Simulation summary

We ran hybrid DFT (HSE06) on Be on Ga's site next to a vacancy of Ga in beta-Ga2O3 in C2/m (remark: Be_Ga–v_Ga can rearrange into a lower defect; the host may rearrange around v_Ga(-2); v_Ga can rearrange into a lower defect) and found that its binding energy for Fermi energy at mid-gap (positive = bound) is -0.12 eV.
We ran DFT (r2SCAN) on monoclinic Sc<sub>6</sub>Ge<sub>2</sub>AsS<sub>3</sub> in C2/m and found that its modulus of rigidity is 60.4 GPa, its modulus of elasticity is 148 GPa, its Poisson's ratio σ is 0.22, its D<sub>calc</sub> is 4.18 g/cc, its bulk modulus −V(∂P/∂V) is 89.4 GPa and its A<sub>U</sub> is 0.31.